DFT results

crystal & symmetry & case & functional & remark & result \\
\hline
orthorhombic Co4Pd2Pt & Cmmm & - & r²SCAN + spin-orbit coupling & - & spin magnetisation 1.12 T \\
orthorhombic BaNb2O4 & Pbcm & Cl_O defect, 4d position, fractional coordinates 0.48, 0.65, 0.25, optimal growth conditions for forming this defect & r²SCAN with HSE06 band edges & - & defect formation energy at the valence band maximum (q = 0) 2.97 eV; defect formation energy at the valence band maximum (q = -1) 3.56 eV \\
W (110) [Im-3m]/SrSi6N8 (100) [Imm2] & - & - & r²SCAN+rVV10 & - & smallest cross-interface atomic separation 2.13 Å; interface dipole 0.230 eV \\
monoclinic CuCrHfS4 & Cm & - & r²SCAN + spin-orbit coupling & - & m_orb(Cu) for M ∥ b 0.001 Bohr magnetons; orbital magnetic moment of copper with spins along [−0.06 0 1] 0.003 Bohr magnetons \\
orthorhombic NaAgF2 & Pmma & - & DFT (PBEsol) & - & direction-averaged hole mass m_h (harmonic mean) 1.907 m0 \\
tetragonal NH6AsO4 & I-42d & - & r2SCAN meta-GGA & - & optical dielectric constant 2.46 \\
Hf4C2Te & R-3m & - & r2SCAN meta-GGA & - & mean Bader effective charge Q_B of Hf 1.42 e; mean Bader effective charge Q_B of C -2.29 e; mean Bader effective charge Q_B of Te -1.09 e \\
orthorhombic CdZn4O5 & Immm & +3% axial strain in the [010] direction & HSE06 hybrid DFT & - & computed E_g^dir 1.828 eV \\
orthorhombic Sr2PO3N & Pnma & - & r2SCAN meta-GGA & - & electron effective mass m_e* along the c direction 0.49 m0; electron effective mass along [010] 0.50 m0; electron effective mass along the a axis 0.54 m0 \\
BaSbO2Cl & Cmcm & Sn on Sb's site & HSE06 hybrid DFT & - & (+/0) level relative to the valence band maximum 0.91 eV; (+/0) level's depth below the conduction band minimum 3.07 eV; (0/-) level relative to the valence band maximum 1.42 eV; (0/-) level's depth below the conduction band minimum 2.56 eV \\
tetragonal Heusler Rh2FeSn & - & - & r2SCAN meta-GGA & - & density of states at the Fermi level 0.26 per eV per atom \\
Fe3Co7 & C2/m & (010) surface & r²SCAN+rVV10 & - & workfunction 4.93 eV \\
orthorhombic ZrWB2 & Amm2 & - & r2SCAN meta-GGA & - & ρλ figure of merit along the worst transport axis 31.8 ×10⁻¹⁶ Ω m² \\
triclinic Cr14MoO24 & P-1 & - & r²SCAN+U & - & E_hull 63 meV/atom; volumetric mass density 5.11 g/cc \\
LiNCO & Cmcm & - & r²SCAN+D3(BJ) & doubtful & avg. NN distance at the Li site (2 neighbors) 2.223 Å \\
triclinic C4H12Cu3Mo2N2O10 & P-1 & - & r²SCAN+U+rVV10 and HSE06 & - & optical dielectric constant 3.48; vibrational part of the static dielectric constant 2.97; refractive index 1.87; birefringence magnitude 0.084; sub-bandgap reflectance 0.091; electronic polarisability 31.6 Å³ per formula unit \\